Computed values

crystal  space group  system  method  remark  result
hexagonal Y2O2S  P-3m1, trigonal  Cr-for-Y substitution  r2SCAN with HSE06 band edges  -  (-1/-2) thermodynamic transition level above the valence band edge 3.99 eV
pyrochlore Lu2Sn2O7  -  H interstitial defect  DD-RSH-CAM  -  (+1/-1) thermodynamic transition level above the valence band edge 4.55 eV; (+1/-1) thermodynamic transition level below the conduction band edge 1.09 eV
PtS  P42/m, tetragonal  Er-for-Pt substitution, site 2e at 0 0 0.25  r2SCAN with HSE06 band edges  4f levels left out  (+1/0) thermodynamic transition level above the valence band edge 1.21 eV; (+1/0) thermodynamic transition level below the conduction band edge 0.04 eV
YWN3  P21/m  Zr on Y's site  r2SCAN with HSE06 band edges  -  (+1/0) thermodynamic transition level above the valence band edge 2.36 eV; (+1/0) thermodynamic transition level below the conduction band edge 0.02 eV
Na2CuH3  Cmce  interstitial H  r2SCAN with HSE06 band edges  -  (+1/0) thermodynamic transition level above the valence band edge 1.74 eV; (+1/0) thermodynamic transition level below the conduction band edge 1.91 eV; (0/-1) thermodynamic transition level above the valence band edge 1.82 eV; (0/-1) thermodynamic transition level below the conduction band edge 1.82 eV
diamond cubic Si  -  defect pair of a H interstitial defect and Sn on a lattice site  HSE06  -  (+1/-1) thermodynamic transition level above the valence band edge 0.69 eV; (+1/-1) thermodynamic transition level below the conduction band edge 0.46 eV
Ag2MgSiTe4  I-42m, tetragonal  missing Te atom  DD-RSH-CAM  further charges may be stable  (+2/+1) thermodynamic transition level above the valence band edge 0.38 eV; (+2/+1) thermodynamic transition level below the conduction band edge 1.33 eV; (+1/0) thermodynamic transition level above the valence band edge 0.62 eV; (+1/0) thermodynamic transition level below the conduction band edge 1.08 eV
ordered Cd0.5Zn0.5Te  Cm, monoclinic  Li-for-Zn substitution, site 2a at 0.49 0 0.49  DD-RSH-CAM  further charges may be stable  (+1/-1) thermodynamic transition level above the valence band edge 0.05 eV; (+1/-1) thermodynamic transition level below the conduction band edge 2.20 eV